Simulation summary

With r2SCAN+D3, we obtain for B2 ruthenium monoaluminide in Pm$\bar{3}$m a volume of the conventional unit cell of 26.16 Å³ and a number of atoms in the cell of 2.